formula; symmetry; system; theory; result
Rb2O2; Immm; hole carriers; HSE06 with spin–orbit coupling; "maximum power factor per unit relaxation time (PF/τ) at room temperature 6.6 ×10¹⁰ W/(m K² s); maximum power factor per unit relaxation time (PF/τ) at 600 K 16 ×10¹⁰ W/(m K² s); maximum power factor per unit relaxation time (PF/τ) at 900 K 22 ×10¹⁰ W/(m K² s)"
NbMo2Se2S4; R3m; -; HSE06; size of the largest magnetic moment inside any niobium atomic sphere 0.51 μ_B